Within r²SCAN, BiAlCrO6 in P42nm, No. 102 is found to have a vibrational free energy (50 K) of 74 meV/atom, a vibrational free energy (100 K) of 73 meV/atom, a vibrational free energy (200 K) of 66 meV/atom, a vibrational free energy (298 K) of 53 meV/atom, a vibrational free energy (600 K) of -22 meV/atom and a vibrational free energy (1000 K) of -176 meV/atom. Within r²SCAN+rVV10, K2LaCl5 in Pnma, No. 62 is found to have a vibrational free energy (50 K) of 24 meV/atom, a vibrational free energy (100 K) of 19 meV/atom, a vibrational free energy (200 K) of -4 meV/atom, a vibrational free energy (298 K) of -39 meV/atom, a vibrational free energy (600 K) of -190 meV/atom and a vibrational free energy (1000 K) of -449 meV/atom. Al2TeSe4 in I4/m, No. 87 was studied in r²SCAN+rVV10, where its vibrational free energy (50 K) equals 33 meV/atom, its vibrational free energy (100 K) equals 29 meV/atom, its vibrational free energy (200 K) equals 8 meV/atom, its vibrational free energy (298 K) equals -22 meV/atom, its vibrational free energy (600 K) equals -159 meV/atom and its vibrational free energy (1000 K) equals -398 meV/atom. B6As in R-3m was studied in r²SCAN, where its vibrational free energy (50 K) equals 121 meV/atom, its vibrational free energy (100 K) equals 121 meV/atom, its vibrational free energy (200 K) equals 118 meV/atom, its vibrational free energy (298 K) equals 112 meV/atom, its vibrational free energy (600 K) equals 69 meV/atom and its vibrational free energy (1000 K) equals -35 meV/atom. LaCuSb2 in P4/nmm, No. 129 was studied in r²SCAN+rVV10, where its vibrational free energy (50 K) equals 20 meV/atom, its vibrational free energy (100 K) equals 13 meV/atom, its vibrational free energy (200 K) equals -14 meV/atom, its vibrational free energy (298 K) equals -53 meV/atom, its vibrational free energy (600 K) equals -217 meV/atom and its vibrational free energy (1000 K) equals -495 meV/atom. Within r²SCAN, SrSnF6 in R-3, No. 148 is found to have a vibrational free energy (50 K) of 46 meV/atom, a vibrational free energy (100 K) of 41 meV/atom, a vibrational free energy (200 K) of 24 meV/atom, a vibrational free energy (298 K) of -3 meV/atom, a vibrational free energy (600 K) of -126 meV/atom and a vibrational free energy (1000 K) of -346 meV/atom. Within r²SCAN+rVV10, BaGa2SiSe6 in P1, No. 1 is found to have a vibrational free energy (50 K) of 30 meV/atom, a vibrational free energy (100 K) of 24 meV/atom, a vibrational free energy (200 K) of 1 meV/atom, a vibrational free energy (298 K) of -33 meV/atom, a vibrational free energy (600 K) of -178 meV/atom and a vibrational free energy (1000 K) of -431 meV/atom. Within r²SCAN, Sr3Ag2Fe2O5Se2 in I4/mmm is found to have a vibrational free energy (50 K) of 40 meV/atom, a vibrational free energy (100 K) of 36 meV/atom, a vibrational free energy (200 K) of 19 meV/atom, a vibrational free energy (600 K) of -134 meV/atom and a vibrational free energy (1000 K) of -358 meV/atom. Cu3Au-type HfRh3 was studied in r²SCAN, where its vibrational free energy (50 K) equals 28 meV/atom, its vibrational free energy (100 K) equals 24 meV/atom, its vibrational free energy (200 K) equals 5 meV/atom, its vibrational free energy (298 K) equals -25 meV/atom, its vibrational free energy (600 K) equals -162 meV/atom and its vibrational free energy (1000 K) equals -403 meV/atom. TeO2 in P-1, No. 2 was studied in r²SCAN+rVV10, where its vibrational free energy (50 K) equals 60 meV/atom, its vibrational free energy (100 K) equals 58 meV/atom, its vibrational free energy (200 K) equals 46 meV/atom, its vibrational free energy (298 K) equals 26 meV/atom, its vibrational free energy (600 K) equals -73 meV/atom and its vibrational free energy (1000 K) equals -259 meV/atom. Within r²SCAN, MgSnTeO6 in P-31c is found to have a vibrational free energy (50 K) of 75 meV/atom, a vibrational free energy (100 K) of 73 meV/atom, a vibrational free energy (200 K) of 66 meV/atom, a vibrational free energy (298 K) of 53 meV/atom, a vibrational free energy (600 K) of -23 meV/atom and a vibrational free energy (1000 K) of -179 meV/atom. Within r²SCAN+rVV10, C6H4Br2 in P21/c, No. 14 is found to have a vibrational free energy (50 K) of 182 meV/atom, a vibrational free energy (100 K) of 180 meV/atom, a vibrational free energy (200 K) of 170 meV/atom, a vibrational free energy (298 K) of 157 meV/atom, a vibrational free energy (600 K) of 94 meV/atom and a vibrational free energy (1000 K) of -29 meV/atom. Within r²SCAN, TlPt2S3 in P-3m1, No. 164 is found to have a vibrational free energy (50 K) of 35 meV/atom, a vibrational free energy (100 K) of 30 meV/atom, a vibrational free energy (200 K) of 9 meV/atom, a vibrational free energy (298 K) of -23 meV/atom, a vibrational free energy (600 K) of -160 meV/atom and a vibrational free energy (1000 K) of -401 meV/atom. Within r²SCAN+rVV10, C4H4O4 in Pc, No. 7 is found to have a vibrational free energy (50 K) of 190 meV/atom, a vibrational free energy (100 K) of 188 meV/atom, a vibrational free energy (200 K) of 182 meV/atom, a vibrational free energy (298 K) of 171 meV/atom, a vibrational free energy (600 K) of 119 meV/atom and a vibrational free energy (1000 K) of 12 meV/atom. Zn5In2S8 in I-4m2, No. 119 was studied in r²SCAN, where its vibrational free energy (50 K) equals 38 meV/atom, its vibrational free energy (100 K) equals 34 meV/atom, its vibrational free energy (200 K) equals 17 meV/atom, its vibrational free energy (298 K) equals -10 meV/atom, its vibrational free energy (600 K) equals -135 meV/atom and its vibrational free energy (1000 K) equals -359 meV/atom. Within r²SCAN, Ho2HfS5 in Pnma, No. 62 is found to have a vibrational free energy (50 K) of 37 meV/atom, a vibrational free energy (100 K) of 33 meV/atom, a vibrational free energy (200 K) of 17 meV/atom, a vibrational free energy (298 K) of -10 meV/atom, a vibrational free energy (600 K) of -134 meV/atom and a vibrational free energy (1000 K) of -357 meV/atom. Within r²SCAN, FeAl3 in P42/mnm, No. 136 is found to have a vibrational free energy (50 K) of 52 meV/atom, a vibrational free energy (100 K) of 51 meV/atom, a vibrational free energy (200 K) of 41 meV/atom, a vibrational free energy (298 K) of 23 meV/atom, a vibrational free energy (600 K) of -72 meV/atom and a vibrational free energy (1000 K) of -255 meV/atom. Within r²SCAN+rVV10, IrSb3S6 in P21/m is found to have a vibrational free energy (50 K) of 36 meV/atom, a vibrational free energy (100 K) of 32 meV/atom, a vibrational free energy (200 K) of 13 meV/atom, a vibrational free energy (298 K) of -15 meV/atom, a vibrational free energy (600 K) of -145 meV/atom and a vibrational free energy (1000 K) of -375 meV/atom. Within r²SCAN, luzonite-type InGa3P4 is found to have a vibrational free energy (50 K) of 44 meV/atom, a vibrational free energy (100 K) of 41 meV/atom, a vibrational free energy (200 K) of 27 meV/atom, a vibrational free energy (298 K) of 3 meV/atom, a vibrational free energy (600 K) of -110 meV/atom and a vibrational free energy (1000 K) of -318 meV/atom. Within r²SCAN+rVV10, Bi4Te3Se3 in Cm, No. 8 is found to have a vibrational free energy (50 K) of 15 meV/atom, a vibrational free energy (100 K) of 6 meV/atom, a vibrational free energy (200 K) of -26 meV/atom, a vibrational free energy (298 K) of -71 meV/atom, a vibrational free energy (600 K) of -252 meV/atom and a vibrational free energy (1000 K) of -553 meV/atom. Within r²SCAN, stannite Ag2ZnSnS4 is found to have a vibrational free energy (50 K) of 31 meV/atom, a vibrational free energy (100 K) of 26 meV/atom, a vibrational free energy (200 K) of 3 meV/atom, a vibrational free energy (298 K) of -30 meV/atom, a vibrational free energy (600 K) of -174 meV/atom and a vibrational free energy (1000 K) of -424 meV/atom. BiNi2FeO6 in R3, No. 146 was studied in r²SCAN+U, where its vibrational free energy (50 K) equals 63 meV/atom, its vibrational free energy (100 K) equals 62 meV/atom, its vibrational free energy (200 K) equals 54 meV/atom, its vibrational free energy (298 K) equals 38 meV/atom, its vibrational free energy (600 K) equals -47 meV/atom and its vibrational free energy (1000 K) equals -215 meV/atom. CaIn2Se4 in Cccm, No. 66 was studied in r²SCAN+rVV10, where its vibrational free energy (50 K) equals 23 meV/atom, its vibrational free energy (100 K) equals 17 meV/atom, its vibrational free energy (200 K) equals -8 meV/atom, its vibrational free energy (298 K) equals -45 meV/atom, its vibrational free energy (600 K) equals -201 meV/atom and its vibrational free energy (1000 K) equals -467 meV/atom. Within r²SCAN, SrZrSi2O7 in P21/c is found to have a vibrational free energy (50 K) of 83 meV/atom, a vibrational free energy (100 K) of 82 meV/atom, a vibrational free energy (200 K) of 74 meV/atom, a vibrational free energy (298 K) of 59 meV/atom, a vibrational free energy (600 K) of -19 meV/atom and a vibrational free energy (1000 K) of -175 meV/atom.